First-principles data

bixbyite indium oxide (space group #206), nearest-neighbor Al_In–C_O pair by PBE0 => metastable E(3+/2+) - E_VBM 1.88 eV
CFe6Ga2 (space group #123) by r2SCAN+SOC => net spin magnetization 0.62 T
Y6PbGe3Si4 (space group P1) by DFT (r2SCAN) => distance from silicon to the furthest atom in its first coordination sphere 2.437 Å
Ce2CdZnAs2O2 (space group P-4m2) by DFT (r2SCAN) => volume magnetization μ0M 0.15 T
Ga2GeLi2S6 (space group #43) by DFT (r2SCAN) => main Raman peak position 311 cm^-1, area percentage of the strongest Raman peak 30, Raman scattering efficiency S of the strongest mode 720 ×10⁻⁹ per cm per sr, Raman scattering efficiency integrated over the whole spectrum 2400 ×10⁻⁹ per cm per sr, orientationally averaged clamped-ion permittivity 4.65
VSe2 (vanadium diselenide) (space group #194) by r2SCAN+rVV10 => volume magnetization μ0M 0.002 T, P(EF) 34 %
CdCu2S2Se2Sn (space group #42) by r2SCAN+SOC (remark: The undoped crystal's own electrons and holes change the coefficient by 10 μV/K or more up to 10¹⁸ per cm³ at 300 K, up to 10¹⁹ at 600 K and up to 10²⁰ at 900 K, and the second set's often at heavier doping and lower temperature too. Those values, of which some even have their sign reversed, hang on the gap, and on giving electrons and holes the same relaxation time. r2SCAN usually makes a gap too narrow. HSE06 gives these bands a gap of 0.82 eV) => undoped thermopower at 300 K with ∇T along a -272 μV/K, undoped thermopower at 600 K with ∇T along a -128 μV/K, undoped thermopower at 900 K with ∇T along a -86 μV/K, intrinsic Seebeck coefficient along the b axis at 300 K -190 μV/K, intrinsic Seebeck coefficient along the b axis at 600 K -83 μV/K, intrinsic Seebeck coefficient along the b axis at 900 K -51 μV/K
AsCaIMg (space group #166) by r2SCAN+rVV10 => energy separation ΔE to the next valence band 0.00 eV
AsCuGa2Se2 (space group #119) by r2SCAN+SOC (remark: The undoped crystal's own electrons and holes change the coefficient by 10 μV/K or more up to 10¹⁸ per cm³ at 300 K, up to 10¹⁹ at 600 K and up to 10²⁰ at 900 K, and the second set's often at heavier doping and lower temperature too. Those values, of which some even have their sign reversed, hang on the gap, and on giving electrons and holes the same relaxation time. r2SCAN usually makes a gap too narrow. HSE06 gives these bands a gap of 0.82 eV) => intrinsic carrier density at 300 K 9.5e+16 per cm³, intrinsic carrier density at 600 K 1.7e+18 per cm³, intrinsic carrier density at 900 K 6.7e+18 per cm³
SnSiGe2 (space group P-4m2), at 2 GPa by DFT (r2SCAN) => change in cell volume -2.764 %
vulcanite copper monotelluride by r2SCAN+rVV10 => average QTAIM atomic volume of Cu 13.0 Å³, average QTAIM atomic volume of Te 32.4 Å³
GeMoO4 (space group #109) by r2SCAN+U => mean Bader charge on germanium atoms 2.55 e, mean Bader charge on molybdenum atoms 2.41 e, mean Bader charge on oxygen atoms -1.24 e
bcc Nb (110) contact on enargite Cu3AsS4 (010) by r2SCAN+rVV10 with HSE06 band edges (remark: this method failed a lab check: a barrier's change between two metals on one substrate) => electron Schottky barrier 0.46 eV, hole Schottky barrier 0.51 eV
Tl4HgI6 (tetrathallium mercury hexaiodide) (space group #128) by r2SCAN+rVV10 shifted to the HSE06 gap => calculated absorption edge offset above Eg 0.50 eV, direct absorption onset at α = 10 μm⁻¹ 2.89 eV, optical absorption coefficient for vertical transitions at a wavelength of 589 nm 0.18 per μm, ideal PCE at 0.5 μm absorber thickness (direct transitions only) 13.3 %
InGa2BP3Sb (space group Amm2) by r2SCAN+SOC => mean atomic volume 21.1 Å^3/atom
O6RhSr2Ta (space group #87), conduction electrons by HSE06+SOC => maximum PF/τ at 600 K with a Seebeck coefficient of at least 100 μV/K in magnitude 35 ×10¹⁰ W/(m K² s)